Computed values

VP (space group P6<sub>3</sub>/mmc), from an initial WZ structure
functional: v2-sregTM
density of states within about 0.2 eV of the Fermi level: 0.839 states/eV per atom
mean Fermi velocity: 2.192 10⁵ m/s

Sc2MnCuSi4 (space group Amm2), on the lattice of Sc2MnCuGa4
functional: DFT-PBEsol
density of states within about 0.2 eV of the Fermi level: 0.486 states/eV per atom
spin polarisation near the Fermi level: -2.24 %
largest spin moment on one atom: 0.662 μB

RaAu<sub>2</sub>Br<sub>6</sub> (space group Immm), constrained to the RaAu<sub>2</sub>Cl<sub>6</sub> lattice
functional: DFT-PBEsol
density of states within about 0.2 eV of the Fermi level: 0.155 states/eV per atom

La<sub>3</sub>Cu<sub>2</sub>Zn<sub>4</sub> (space group C2/m), +2.4% shear deformation between [100] and [010]
functional: DFT-PBEsol
density of states within about 0.2 eV of the Fermi level: 0.764 states/eV per atom
energy relative to the unstrained cell: 1.012 meV/atom
shear stress: 0.641 GPa

Nb6Mg3Ag (space group Amm2), on the lattice of Nb6AgHg3
functional: DFT-PBEsol
density of states within about 0.2 eV of the Fermi level: 0.718 states/eV per atom
shear modulus (Hill average): 46.15 GPa
Young's modulus (Hill average): 120.6 GPa
Poisson's ratio (Hill average): 0.306
longitudinal speed of sound in a polycrystal: 4.961 km/s
transverse speed of sound in a polycrystal: 2.621 km/s

MgZr<sub>3</sub>Ir<sub>2</sub>NiIn<sub>2</sub> (space group Amm2)
functional: DFT-HSE06
density of states within about 0.2 eV of the Fermi level: 0.434 states/eV per atom

Nb<sub>2</sub>CrMn (space group Fm-3m), uniaxially strained by +1% along [001]
functional: DFT-r2SCAN
density of states within about 0.2 eV of the Fermi level: 0.825 states/eV per atom
mean Fermi velocity: 3.964 10⁵ m/s
energy relative to the unstrained cell: 1.520 meV/atom
uniaxial stress, positive in tension: 3.375 GPa

Ta<sub>4</sub>Pd (space group Fmmm)
functional: TM
density of states within about 0.2 eV of the Fermi level: 1.044 states/eV per atom

MgSnSe<sub>2</sub> (space group P4/mmm)
functional: DFT (LDA)
density of states within about 0.2 eV of the Fermi level: 0.100 states/eV per atom

PbAgBi (space group P6<sub>3</sub>mc)
functional: SCAN
density of states within about 0.2 eV of the Fermi level: 0.259 states/eV per atom

YPb<sub>2</sub> (space group Cmcm)
functional: r2SCAN+SOC
density of states within about 0.2 eV of the Fermi level: 0.519 states/eV per atom

Sc2ZrN (space group Immm)
functional: DFT-HSE06
density of states within about 0.2 eV of the Fermi level: 0.587 states/eV per atom
mean Fermi velocity: 3.396 10⁵ m/s

BaMgAg<sub>2</sub> (space group R-3m)
functional: DFT (LDA)
density of states within about 0.2 eV of the Fermi level: 0.527 states/eV per atom
mean Fermi velocity: 5.888 10⁵ m/s

ZnRhSi<sub>2</sub> (space group P4/nmm), [010] axis strained by +4.5%, remaining dimensions unchanged
functional: DFT-r2SCAN
density of states within about 0.2 eV of the Fermi level: 0.299 states/eV per atom
energy relative to the unstrained cell: 16.32 meV/atom
uniaxial stress, positive in tension: 7.625 GPa

Ti2MoPt (space group Fm-3m), on the lattice of Hf2MoPt
functional: TM
density of states within about 0.2 eV of the Fermi level: 0.460 states/eV per atom
mean Fermi velocity: 2.922 10⁵ m/s

Nb<sub>2</sub>V<sub>3</sub>Mo (space group R-3m), biaxially strained by -2% in the (0001) plane
functional: DFT-PBEsol
remark: doubtful: the average over energy may be far from the value at the Fermi level itself, and can even change the other way
density of states within about 0.2 eV of the Fermi level: 0.740 states/eV per atom

CSe<sub>2</sub> (space group P6<sub>3</sub>/mmc)
functional: rVV10
density of states within about 0.2 eV of the Fermi level: 0.653 states/eV per atom
energy relative to the Cmce structure: 909.1 meV/atom

V4AuAlC2 (space group P-6m2), (11-20) surface, 5.8 Å film
functional: DFT-PBEsol
density of states within about 0.2 eV of the Fermi level: 0.823 states/eV per atom

ordered Zr<sub>0.5</sub>Ti<sub>0.5</sub>C (space group P-3m1)
functional: r2SCAN+D3(BJ)
density of states within about 0.2 eV of the Fermi level: 0.145 states/eV per atom

Sc<sub>3</sub>CoPt<sub>2</sub> (space group P4/mmm)
functional: DFT-PBEsol
density of states within about 0.2 eV of the Fermi level: 0.592 states/eV per atom
spin polarisation near the Fermi level: -3.66 %
largest spin moment on one atom: 0.593 μB
magnetocrystalline anisotropy (positive for an easy axis): 0.017 meV/atom
magnetocrystalline anisotropy per volume (positive for an easy axis): 0.164 MJ/m³
orbital moment of the most magnetic element: 0.040 μB

HfAg<sub>3</sub> (space group Pm-3m)
functional: DFT-r2SCAN
density of states within about 0.2 eV of the Fermi level: 1.055 states/eV per atom
mean Fermi velocity: 3.625 10⁵ m/s

VRuIrGa (space group F-43m)
functional: DFT-PBEsol
density of states within about 0.2 eV of the Fermi level: 0.997 states/eV per atom
mean Fermi velocity: 1.615 10⁵ m/s
spin polarisation near the Fermi level: 76.42 %
shear modulus (Hill average): 76.61 GPa
Young's modulus (Hill average): 209.4 GPa
elastic constant C11: 320.3 GPa

MnFeGe (space group Pmmn), external pressure of 8 GPa
functional: rev-vdW-DF2+SOC
density of states within about 0.2 eV of the Fermi level: 0.628 states/eV per atom
largest spin moment on one atom: 2.699 μB
largest orbital moment on one atom, in size: 0.059 μB

ε-TiO
functional: DFT-r2SCAN
density of states within about 0.2 eV of the Fermi level: 0.111 states/eV per atom
shear modulus (Hill average): 142.7 GPa
Young's modulus (Hill average): 355.3 GPa
elastic constant C11: 409.9 GPa
elastic constant C12: 139.8 GPa
elastic constant C13: 143.3 GPa

BaAgSnSb (space group Cmcm)
functional: DFT-PBEsol
density of states within about 0.2 eV of the Fermi level: 0.366 states/eV per atom

SrPt3Tl2 (space group P6/mmm)
functional: DFT-r2SCAN
density of states within about 0.2 eV of the Fermi level: 0.269 states/eV per atom

Sr3Al2SnGe (space group Imm2)
functional: DFT-PBEsol
density of states within about 0.2 eV of the Fermi level: 0.303 states/eV per atom

Mg<sub>2</sub>Pt<sub>4</sub>B (space group Cmmm), external pressure of 9 GPa
functional: SCAN
density of states within about 0.2 eV of the Fermi level: 0.285 states/eV per atom

CoNiGe<sub>2</sub>Si<sub>2</sub> (space group R3m), biaxially strained by +3% in the (0001) plane
functional: LDA (VWN)
density of states within about 0.2 eV of the Fermi level: 0.287 states/eV per atom

SrMgHfPt2 (space group I-4m2), (100) surface, 8.7 Å film
functional: HISS+SOC
density of states within about 0.2 eV of the Fermi level: 0.536 states/eV per atom

BaCaZn, (100)-oriented slab, ≈14-Å-thick layer, indices in the ordered crystal's lattice basis
functional: HISS+SOC
density of states within about 0.2 eV of the Fermi level: 0.807 states/eV per atom

La<sub>3</sub>CoAl<sub>3</sub>Si<sub>2</sub> (space group P-62m)
functional: DFT-PBEsol
density of states within about 0.2 eV of the Fermi level: 0.452 states/eV per atom
shear modulus (Hill average): 50.86 GPa
Young's modulus (Hill average): 126.7 GPa
elastic constant C11: 123.2 GPa
elastic constant C12: 47.66 GPa
elastic constant C13: 65.00 GPa